{"formula": "Nb₂RuB₂ (niobium ruthenium boride)", "sg": "#128", "xc": "r²SCAN", "colour parameter L*": 77, "redness (a*)": 2, "b* coordinate in CIELAB colour space": 1, "metric chroma C*_ab": 2}
{"formula": "MnAu₃ intermetallic", "sg": "#139", "xc": "r²SCAN", "colour parameter L*": 81, "redness (a*)": 0.00, "b* coordinate in CIELAB colour space": 3, "metric chroma C*_ab": 3}
{"formula": "Ni₂ZrGe (nickel zirconium germanide)", "sg": "#63", "xc": "r²SCAN", "colour parameter L*": 79, "redness (a*)": 0.00, "b* coordinate in CIELAB colour space": 4, "metric chroma C*_ab": 4}
{"formula": "Zr3Zn2Al", "sg": "P4/mmm", "xc": "r²SCAN", "colour parameter L*": 77, "redness (a*)": 2, "b* coordinate in CIELAB colour space": 0.00, "metric chroma C*_ab": 2}